Simulation summary

r2SCAN meta-GGA gives trigonal Al2SeO6 [P321, #150] a shear modulus μ of 146 GPa and an E-modulus of 359 GPa.